First-principles data

[hybrid DFT (HSE06)] TiSnO4 [I41md]: volume of the unit cell = 268.1 Å³, number of formula units Z = 4
[MACE-MPA-0 (machine-learned potential)] Cu2Ir2Ru3 [R-3m, no. 166]: volume of the unit cell (hexagonal axes) = 288.2 Å³, number of atoms in the cell = 21, volume per atom = 13.72 Å³
[MACE-MPA-0 (machine-learned potential)] Zr2Ta3C5 [C2/m]: volume of the unit cell = 237.0 Å³, number of formula units Z = 2
[DFT (r2SCAN)] parawollastonite (CaSiO3) [P2_1/c, no. 14]: volume of the unit cell = 795.0 Å³, number of formula units Z = 12, volume per atom = 13.25 Å³
[DFT (r2SCAN)] Co13Th3B2 [P6/mmm, no. 191]: volume of the unit cell (Z = 1) = 236.9 Å³
[hybrid DFT (HSE06)] VNb5Hf2S12 [P1, no. 1]: volume of the unit cell = 417.8 Å³, number of formula units Z = 1
[rev-vdW-DF2] ScSCl [P-6m2, no. 187]: volume of the unit cell (Z = 1) = 79.41 Å³
[DFT (LDA)] TaGe [P-6m2, no. 187]: volume of the unit cell = 32.30 Å³, number of formula units Z = 1
[r2SCAN-L] VZnPO6 [Cm, no. 8]: volume of the unit cell (Z = 2) = 209.5 Å³
[DFT (r2SCAN)] Lu2Dy3Se7 [C2/m, no. 12]: volume of the unit cell = 602.9 Å³, number of atoms in the cell = 24
[N12] Sn8PtCu [C222, no. 21]: volume of the unit cell = 465.6 Å³, number of formula units Z = 2
[PET-OMat-S (machine-learned potential)] SnZnCuAgSe4 [P1, no. 1]: volume of the unit cell = 611.9 Å³, number of atoms in the cell = 24
[DFT (r2SCAN)] Zn2(CO3)(OH)2 [P21/c]: volume of the unit cell (Z = 4) = 357.2 Å³
[PET-OMat-S (machine-learned potential)] NiIr2RuSi8 [Cm, no. 8]: volume of the unit cell = 359.8 Å³, number of formula units Z = 2
[DFT (r2SCAN)] rock-salt ScS: volume of the unit cell = 141.3 Å³, number of atoms in the cell = 8
[DFT (r2SCAN)] TiZrSi4 [P-1, no. 2]: volume of the unit cell = 187.1 Å³, number of formula units Z = 2
[DFT (r2SCAN)] BiLaSr2O6 [R-3, no. 148]: volume of the unit cell (hexagonal axes, Z = 3) = 484.7 Å³
[r2SCAN+rVV10] Sr10Sb2Te7 [R-3m, no. 166]: volume of the unit cell (hexagonal axes) = 2160 Å³, number of atoms in the cell = 57
[DFT-PBEsol] ordered GaP0.6As0.4 [I-4m2, no. 119]: volume of the unit cell (20 atoms) = 421.6 Å³
[AM05] Y2RbCsO4 [P-6m2, no. 187]: volume of the unit cell (8 atoms) = 140.0 Å³
[DFT (r2SCAN)] PdSrH6 [R-3m, no. 166]: volume of the unit cell (hexagonal axes) = 248.4 Å³, number of formula units Z = 3
[DFT (r2SCAN)] NaLi3F4 [Pm-3m]: volume of the unit cell = 74.31 Å³, number of formula units Z = 1
[HISS] VZn5Pt3 [Imm2] (remark: doubtful: the cell isn't fully relaxed): volume of the unit cell = 260.9 Å³, number of formula units Z = 2, volume per atom = 14.49 Å³
[PET-OMAD-S (machine-learned potential)] In2MgTe4 [Ama2, no. 40]: volume of the unit cell = 962.0 Å³, number of formula units Z = 4
[DFT-PBEsol] Ta4BaS6 [P4/mmm, no. 123]: volume of the unit cell (11 atoms) = 211.4 Å³
[r2SCAN+rVV10] Sc3BiTe6 [Pm, no. 6]: volume of the unit cell = 318.5 Å³, number of atoms in the cell = 10
[r2SCAN+rVV10] Li3SbSe4 [Pna2_1, no. 33]: volume of the unit cell (Z = 4) = 789.1 Å³
[DFT (r2SCAN)] MoO3 [P-42_1m, no. 113]: volume of the unit cell (Z = 4) = 226.9 Å³, volume per atom = 14.18 Å³
[DFT (r2SCAN)] Sn2Li9Si [P3m1, no. 156]: volume of the unit cell = 199.7 Å³, number of atoms in the cell = 12
[PET-MAD-S 1.6+D3(BJ) (machine-learned potential)] AlSc2N3 [I4/mmm, no. 139]: volume of the unit cell = 123.2 Å³, number of atoms in the cell = 12, volume per atom = 10.26 Å³
[DFT (r2SCAN)] L21 GaTaNi2: volume of the unit cell = 207.7 Å³, number of formula units Z = 4, volume per atom = 12.98 Å³
[DFT (r2SCAN)] SnCu3 [I4/mmm, no. 139]: volume of the unit cell = 111.9 Å³, number of formula units Z = 2, volume per atom = 13.99 Å³